YInAl2N4 [I-4, tetragonal]; PET-OMAD-S (machine-learned potential); unit-cell volume (Z = 2) 211.1 Å³; volume per atom 13.19 Å³
TiWMo2Si2Ge6 [Imm2, orthorhombic]; GGA-PBEsol; cell volume V 350.8 Å³; number of formula units Z 2; volume per atom 14.62 Å³